Computed values

Compound  Symmetry  Functional  Result
Re₂O₇  P2₁2₁2₁  DFT-PBEsol  volume of the conventional unit cell 1093 Å³; number of formula units Z 8
Ba₂CuSi₂O₇  P4̄2₁m  r2SCAN0  volume of the conventional unit cell (24 atoms) 361.8 Å³; volume per atom 15.08 Å³
LaMg₂Si₂  P3̄m1  SevenNet-0 (machine-learned potential)  volume of the conventional unit cell (5 atoms) 123.8 Å³
KNaMg2Bi2  P4mm  DFT-HSE06  volume of the conventional unit cell 189.9 Å³; number of atoms in the cell 6
Pt₇Ga₂Sn  I4/mmm  DFT-r2SCAN  volume of the conventional unit cell (20 atoms) 327.4 Å³; volume per atom 16.37 Å³
Hf₆AlGaP  P6̄  MACE-MPA-0 (machine-learned potential)  volume of the conventional unit cell (Z = 1) 174.3 Å³
Cs₂KRbMg₂Cd₂Sb₄  Fmm2  MACE-MPA-0 (machine-learned potential)  volume of the conventional unit cell 1745 Å³; number of formula units Z 4; volume per atom 36.35 Å³
IrPS  Pmn2₁  DFT (LDA)  volume of the conventional unit cell 90.66 Å³; number of formula units Z 2